{"formula": "AlOCl", "sg": "Pmmn", "xc": "r2SCAN", "net moment [μB/formula unit]": 0.00}
{"formula": "Pb2Zn(BO3)2", "sg": "C2/m, #12", "xc": "r2SCAN", "net moment [μB/formula unit]": 0.00}
{"formula": "RbHf3TiN5", "sg": "R3m, #160", "xc": "PBEsol", "net moment [μB/formula unit]": 0.00}
{"formula": "Rb6Cu3MnTa2Se4S8", "sg": "Fddd", "xc": "r2SCAN", "remark": "the magnetic order is undecided", "net moment [μB/formula unit]": 0.00}